Computed values

MgPH (C2) by r²SCAN → hull distance 27 meV/atom, E_coh 2.93 eV/atom, volumetric mass density 1.80 g/cc
RbInGa2Cl8 (#147) by r2SCAN+rVV10 → hull distance 26 meV/atom, E_coh 3.20 eV/atom, volumetric mass density 2.83 g/cc
YRh2Si (P63/mmc), (0001) surface by r2SCAN+rVV10 → surface formation energy 2.09 J m-2
LaAuSbBi (#25) by PET-OMAD-S (machine-learned potential) → volume 26.1 Å^3/atom
Ni3IrSi2 (#26) by r²SCAN → ε″ (interband, 0.5 eV) 24, ε″ (interband, 0.75 eV) 36, ε″ (interband, 1 eV) 39, ε″ (interband, 1.25 eV) 30, ε″ (interband, 1.5 eV) 27, ε″ (interband, 2 eV) 18
Ni2GaAs (#14) by r²SCAN → As quadrupolar coupling constant CQ (absolute value) 56.1 MHz, highest nuclear quadrupole resonance frequency of arsenic 28.8 MHz
Ag2ZnF5 (Cc) by r²SCAN (remark: has imaginary modes) → largest imaginary phonon frequency -38 cm^-1, maximum phonon wavenumber 518 cm^-1, highest zone-center longitudinal optical phonon frequency 518 cm^-1
Ta2AlC MAX phase, -2.4% isotropic strain within the (10-10) plane by r2SCAN+SOC → volume 13.8 Å^3/atom